Simulation summary

Q: What does r²SCAN give for tetragonal GeLa2Pd5 in I4mm?
A: The first-neighbor distance r(Pd–Ge) is 2.48 angstrom and the first-neighbor distance r(La–Pd) is 3.03 angstrom.

Task: estimate the r2SCAN+rVV10 result for triclinic Se11Ta2Tl4 in P-1.
Answer: first-neighbor distance r(Se–Se) 2.37 angstrom, first-neighbor distance r(Ta–Se) 2.43 angstrom and first-neighbor distance r(Tl–Se) 3.04 angstrom

Task: estimate the r²SCAN result for Sc3PtN in Pnma.
Answer: first-neighbor distance r(Sc–N) 2.22 angstrom and first-neighbor distance r(Sc–Pt) 2.69 angstrom

Task: estimate the r²SCAN result for YNpO4(OH)2 in P-1.
Answer: first-neighbor distance r(O–H) 0.97 angstrom, first-neighbor distance r(Np–O) 1.90 angstrom and first-neighbor distance r(Y–O) 2.24 angstrom

Q: What does r2SCAN+U give for BiGa2CrO6 in C2/c?
A: The first-neighbor distance r(Ga–O) is 1.84 angstrom, the first-neighbor distance r(Cr–O) is 1.98 angstrom and the first-neighbor distance r(Bi–O) is 2.12 angstrom.

Task: estimate the r²SCAN result for tetragonal Pt2Rh9Ru in P4/mmm.
Answer: first-neighbor distance r(Rh–Rh) 2.67 angstrom, first-neighbor distance r(Ru–Rh) 2.67 angstrom and first-neighbor distance r(Rh–Pt) 2.70 angstrom

Task: estimate the r2SCAN+rVV10 result for monoclinic C9H11BrN2O4 in P2_1.
Answer: first-neighbor distance r(H–Br) 2.16 angstrom

Q: What does r2SCAN+rVV10 give for Ra2MgSb2 in Ibam?
A: The first-neighbor distance r(Mg–Sb) is 2.89 angstrom and the first-neighbor distance r(Ra–Mg) is 3.63 angstrom.

Task: estimate the r²SCAN result for monoclinic K3O6PaSr2 in C2/m.
Answer: first-neighbor distance r(Pa–O) 2.21 angstrom, first-neighbor distance r(Sr–O) 2.54 angstrom and first-neighbor distance r(K–O) 2.75 angstrom

Q: What does r²SCAN give for cubic CoFeNi4S8 in F-43m?
A: The first-neighbor distance r(Co–S) is 2.21 angstrom, the first-neighbor distance r(Fe–S) is 2.22 angstrom and the first-neighbor distance r(Ni–S) is 2.31 angstrom.

Q: What does r²SCAN give for PtInSb in F-43m?
A: The first-neighbor distance r(Pt–In) is 2.80 angstrom and the first-neighbor distance r(Pt–Sb) is 2.80 angstrom.

Task: estimate the r²SCAN result for ZnAuO2 in P-1.
Answer: first-neighbor distance r(Au–O) 2.01 angstrom and first-neighbor distance r(Zn–O) 2.01 angstrom

Q: What does r2SCAN+rVV10 give for K4PdPtAs2 in C2/m?
A: The first-neighbor distance r(Pt–As) is 2.40 angstrom, the first-neighbor distance r(Pd–As) is 2.45 angstrom and the first-neighbor distance r(K–As) is 3.31 angstrom.

Task: estimate the r2SCAN+rVV10 result for monoclinic CsO4SbTi in P2_1/m.
Answer: first-neighbor distance r(Ti–O) 1.78 angstrom, first-neighbor distance r(Sb–O) 1.96 angstrom and first-neighbor distance r(Cs–O) 3.03 angstrom

Task: estimate the r²SCAN result for hexagonal Cu2GaMg3Y3 in P-62m.
Answer: first-neighbor distance r(Mg–Ga) 2.75 angstrom, first-neighbor distance r(Mg–Cu) 2.86 angstrom and first-neighbor distance r(Y–Cu) 3.03 angstrom

Q: What does r2SCAN+U give for triclinic F6NiY in P-1?
A: The first-neighbor distance r(Ni–F) is 1.78 angstrom and the first-neighbor distance r(Y–F) is 2.16 angstrom.

Q: What does r2SCAN+rVV10 give for monoclinic AgCl6Rh in C2/m?
A: The first-neighbor distance r(Rh–Cl) is 2.31 angstrom and the first-neighbor distance r(Ag–Cl) is 2.40 angstrom.

Q: What does r2SCAN+rVV10 give for monoclinic ordered VTe1.5Se0.5 in C2/m?
A: The first-neighbor distance r(V–Se) is 2.46 angstrom and the first-neighbor distance r(V–Te) is 2.66 angstrom.

Task: estimate the r²SCAN result for orthorhombic Sn3Sr3Zn2 in Cmcm.
Answer: first-neighbor distance r(Zn–Sn) 2.80 angstrom, first-neighbor distance r(Sr–Zn) 3.35 angstrom and first-neighbor distance r(Sr–Sn) 3.36 angstrom

Q: What does r2SCAN+U+rVV10 give for tetragonal Cl4FeSr in I4_122?
A: The first-neighbor distance r(Fe–Cl) is 2.31 angstrom and the first-neighbor distance r(Sr–Cl) is 2.93 angstrom.

Task: estimate the r2SCAN+rVV10 result for triclinic C7H10OS4Si in P-1.
Answer: first-neighbor distance r(H–C) 1.09 angstrom, first-neighbor distance r(C–O) 1.21 angstrom, first-neighbor distance r(C–C) 1.36 angstrom, first-neighbor distance r(C–S) 1.74 angstrom and first-neighbor distance r(Si–C) 1.86 angstrom

Q: What does r2SCAN+rVV10 give for monoclinic Ba6IrSb2 in P2_1/c?
A: The first-neighbor distance r(Ba–Ir) is 2.96 angstrom and the first-neighbor distance r(Ba–Sb) is 3.49 angstrom.

Task: estimate the r²SCAN result for MgSc2HfN4 in P2/m.
Answer: first-neighbor distance r(Hf–N) 2.20 angstrom, first-neighbor distance r(Sc–N) 2.22 angstrom and first-neighbor distance r(Mg–N) 2.24 angstrom

Task: estimate the r2SCAN+U result for trigonal Cs3Np2O9Sr in P3m1.
Answer: first-neighbor distance r(Np–O) 1.97 angstrom, first-neighbor distance r(Sr–O) 2.52 angstrom and first-neighbor distance r(Cs–O) 3.10 angstrom